Simulation summary

| crystal | space group | case | theory | remark | result |
|---|---|---|---|---|---|
| SnNiZnO4 | Imma | - | r2SCAN+U | - | C11 239 GPa; C12 100 GPa; C13 133 GPa; C22 324 GPa; C23 135 GPa; C33 229 GPa |
| europium borate | P-1 | - | r2SCAN shifted to the HSE06 gap | - | direct-transition absorption onset at α = 1 × 10⁴ cm⁻¹ 2.85 eV; computed absorption edge offset above Eg 0.04 eV; direct-transition absorption onset at α = 10 × 10⁴ cm⁻¹ 2.88 eV; absorption coefficient at 589 nm from direct transitions 0.00 per μm; ideal solar conversion efficiency of a 0.5 micron thick PV cell without phonon-assisted absorption 6.3 % |
| IrSr4O6 | R-3c | (01-12) face, terminated by half a plane of Sr over O | r²SCAN | The ionisation energy lies outside the usual range, so it may be wrong | specific surface energy 1.27 J m-2 |
| tin(II) oxalate | C2/c | valence-band holes | HSE06 + SOC | - | largest ratio of power factor to scattering time at 300 K 32 ×10¹⁰ W/(m K² s); largest ratio of power factor to scattering time at 600 K 45 ×10¹⁰ W/(m K² s); largest ratio of power factor to scattering time at 900 K 49 ×10¹⁰ W/(m K² s) |
| Cr3MnNa3S8 | R-3m | - | r²SCAN | - | C11 139 GPa; C12 32.2 GPa; C13 26.7 GPa; C33 77.1 GPa; C44 26.5 GPa; C14 -8.9 GPa |
| chalcopyrite ZnSnP2 | I-42d | +1% biaxial strain in the (110) plane | PBEsol | - | strain energy Es 1.965 meV atom⁻¹; direction-averaged in-plane stress σip (positive for tension) 1.493 GPa |
| Mo6NbV | P4/mmm | - | PBEsol | - | bulk modulus K 260 GPa |
| InScMgI6 | P312 | - | HSE06 | - | computed direct gap Eg^dir 2.42 eV; computed energy gap including spin-orbit interaction 2.28 eV; computed smallest direct gap including spin–orbit coupling (SOC) 2.37 eV |